First-principles data

Ga5P3As2 [Cm] (at 1 GPa) was studied in PBEsol, where its lowest ω$_{opt}$(Γ) (< 0 if imaginary) equals 69.47 1/cm.

Within HSE06 with spin–orbit coupling, electrons in Y2ZnPtO6 [P21/c] is found to have a 600 K Seebeck coefficient when doped to 1e+18 carriers per cubic centimeter of -713 uV/K, a 600 K Seebeck coefficient when doped to 1e+19 carriers per cubic centimeter of -514 uV/K, a 600 K Seebeck coefficient when doped to 1e+20 carriers per cubic centimeter of -318 uV/K and a 600 K Seebeck coefficient when doped to 1e+21 carriers per cubic centimeter of -140 uV/K.

Cs$_{2}$AmCl$_{6}$ [I4/mmm] was studied in HSE06, where its calculated minimum direct band gap equals 1.86 eV.

A missing Pd atom in Sr$_{2}$ZnPdO$_{5}$ [Cmc2$_{1}$] (in equilibrium with the phases into which the crystal would decompose) was studied in r²SCAN with HSE06 band edges, where its formation energy E$_{f}$ of the defect with charge -4 for a Fermi level at the top of the valence band equals 8.47 eV.

C$_{18}$H$_{14}$N$_{8}$ [P$\bar{1}$] was studied in r²SCAN+rVV10 shifted to the HSE06 gap, where its refractive index for 589 nm light polarised at an angle of 38° to the b-axis equals 1.64, its refractive index for 589 nm light polarised at an angle of 53° to the b-axis equals 1.92 and its n (λ = 589 nm, E at 42° to a) equals 2.08.

Within r²SCAN, SrCaFe$_{2}$As$_{2}$F$_{2}$ [P4mm] is found to have an energy separation to the next valence band of the same spin of 0.83 eV.

Within HSE06, CaNb$_{2}$N$_{4}$ [Cmcm] is found to have a calculated minimum direct band gap of 1.55 eV and a calculated electronic band gap E$_{g}$ with SOC included of 1.02 eV.

Ca$_{3}$PtAl$_{3}$Si$_{2}$ [P$\bar{6}$2m] was studied in r²SCAN, where its bulk resistivity times mean free path along the axis where the product is largest equals 30.5 ×10⁻¹⁶ Ω m².

Within PET-OMAD-S (machine-learned potential), Ni$_{3}$In$_{2}$Se$_{2}$ [R$\bar{3}$m] (-2.25% biaxial strain in the (11-20) plane) (remark: without LO-TO splitting) is found to have a highest-frequency Γ mode without LO–TO splitting of 344 1/cm.

tetragonal Mn$_{3}$Ga (+1% uniaxial strain along [001]) was studied in r²SCAN, where its lowest ω$_{opt}$(Γ) (< 0 if imaginary) equals 180.3 1/cm.

Tl2RuCl4F2 [C2/m] was studied in r²SCAN+rVV10 shifted to the HSE06 gap, where its long-wavelength limit of the optical refractive index n$_{∞}$ equals 2.15, its ε$_{inf}$ equals 4.63, its n at 589 nm equals 2.12, its long-wavelength Δn equals 0.199, its birefringence at 589 nm equals 0.188 and its optical absorption edge at 1 μm⁻¹ (direct transitions only) equals 1.93 eV.

AuVSe3 [P-1] was studied in r²SCAN+rVV10, where its ρ equals 6.47 g/cm^3, its E$_{hull}$ (compound itself excluded from the hull) equals 96 meV atom⁻¹, its cohesive energy equals 3.82 eV/atom and its Fermi-level density of states equals 0.20 per eV per atom.

AuCuGa2O4 [P-6m2] (at 16 GPa) was studied in HSE06, where its volume per atom equals 10.6 A^3/atom.

Within r²SCAN+U, Ca8La8Mn7Fe8ZrO48 [P1] is found to have a site magnetic moment (max.) of 3.92 Bohr magnetons, a μ_0M_s of 0.77 T and a ferromagnetic stabilization energy relative to the lowest competing magnetic order of 6 meV per magnetic atom.

Within r²SCAN, Ge3MoN3 [C2/c] is found to have a magnetization M of 0.00 μ_B/atom.

Li$_{2}$YPuTe$_{4}$ [P2/m] was studied in HSE06, where its calculated band gap E$_{g}$ equals 1.51 eV.